Calculated properties

Q: What does r2SCAN+SOC give for tetragonal Tl2MnGeTe4 (I-42m)?
A: The magnetocrystalline anisotropy constant is 0.051 MJ/m³ and the magnetic anisotropy ΔE is 0.080 meV per magnetic atom.

Task: estimate the r2SCAN+U result for MnAl2TeO8 (Cmmm).
Answer: electron effective mass 4.40 mₑ